Q: What does PBEsol + spin-orbit coupling give for TiNb3Ir4 [P4/mmm]?
A: The electron phonon coupling lambda is 0.97, the three lowest branches share of lambda is 51 %, the superconducting temperature is 5.9 K, the superconducting temperature anisotropic is 6.7 K, the superconducting temperature by McMillan's formula is 6.3 K and the superconducting temperature by Allen and Dynes formula is 6.7 K.

Task: estimate the r2SCAN result for LaY2Ni4Al2 [C2/m].
Answer: electron phonon coupling lambda 0.41, three lowest branches share of lambda 23 %, superconducting temperature 0.31 K, superconducting temperature anisotropic 0.47 K, superconducting temperature by McMillan's formula 0.37 K and superconducting temperature by Allen and Dynes formula 0.37 K

Q: What does PBEsol give for AuPd$_{2}$Mn [P4/mmm]?
A: The electron phonon coupling lambda (carriers by spin, minority) is 0.10 and the transport electron phonon coupling (carriers by spin, minority) is 0.10.